DFT results

compound; symmetry; method; result
HfPdAgIn; F-43m; DFT-r2SCAN; "average Bader volume of Hf 14.4 Å³; average Bader volume of Pd 20.9 Å³; average Bader volume of Ag 19.2 Å³; average Bader volume of In 18.2 Å³"
La6GaSi2; Immm, No. 71; DFT-r2SCAN; "average Bader volume of La 29.6 Å³; average Bader volume of Ga 38.0 Å³; average Bader volume of Si 28.6 Å³"
C16H20N2O2; P2_1, No. 4; r2SCAN+rVV10; "average Bader volume of C 8.9 Å³; average Bader volume of H 6.4 Å³; average Bader volume of O 18.7 Å³; average Bader volume of N 9.9 Å³"
TaCrB3; Cmcm, No. 63; DFT-r2SCAN; "average Bader volume of Ta 11.0 Å³; average Bader volume of Cr 9.3 Å³; average Bader volume of B 8.2 Å³"
C14H15NO3S; P2_1, No. 4; r2SCAN+rVV10; "average Bader volume of C 10.5 Å³; average Bader volume of H 6.3 Å³; average Bader volume of O 17.5 Å³; average Bader volume of N 13.5 Å³; average Bader volume of S 5.8 Å³"
Fr2SnPoS2; C2/m, No. 12; r2SCAN+rVV10; "average Bader volume of Fr 45.4 Å³; average Bader volume of Sn 22.3 Å³; average Bader volume of Po 56.2 Å³; average Bader volume of S 38.3 Å³"
SnSb4O12; I4/mmm, No. 139; DFT-r2SCAN; "average Bader volume of Sn 10.0 Å³; average Bader volume of Sb 9.0 Å³; average Bader volume of O 14.0 Å³"
Na4SiS4; P-42_1c, No. 114; DFT-r2SCAN; "average Bader volume of Na 10.1 Å³; average Bader volume of Si 5.9 Å³; average Bader volume of S 38.0 Å³"
Ca2Pt4GeAs3; P-4m2; DFT-r2SCAN; "average Bader volume of Ca 13.8 Å³; average Bader volume of Pt 23.0 Å³; average Bader volume of Ge 16.4 Å³; average Bader volume of As 18.3 Å³"
Mn4Al13Si4; F-43m, No. 216; DFT-r2SCAN; "average Bader volume of Mn 20.1 Å³; average Bader volume of Al 11.3 Å³; average Bader volume of Si 21.2 Å³"
NiPd4Cu; P4/mmm; DFT-r2SCAN; "average Bader volume of Ni 10.5 Å³; average Bader volume of Pd 15.2 Å³; average Bader volume of Cu 11.0 Å³"
SrNiTi(PO4)3; R3, No. 146; r2SCAN+U; "average Bader volume of Sr 18.4 Å³; average Bader volume of Ni 7.8 Å³; average Bader volume of Ti 6.8 Å³; average Bader volume of P 2.8 Å³; average Bader volume of O 15.2 Å³"
TbAl2Si2; P-3m1, No. 164; DFT-r2SCAN; "average Bader volume of Tb 17.9 Å³; average Bader volume of Al 8.2 Å³; average Bader volume of Si 32.9 Å³"
Cu5ZnO8; F-43m, No. 216; DFT-r2SCAN; "average Bader volume of Cu 8.1 Å³; average Bader volume of Zn 10.4 Å³; average Bader volume of O 11.1 Å³"
As5Se8; F-43m; r2SCAN+rVV10; "average Bader volume of As 18.2 Å³; average Bader volume of Se 30.5 Å³"
Gd3Ag2Al7; R-3m, No. 166; DFT-r2SCAN; "average Bader volume of Gd 19.4 Å³; average Bader volume of Ag 24.5 Å³; average Bader volume of Al 18.3 Å³"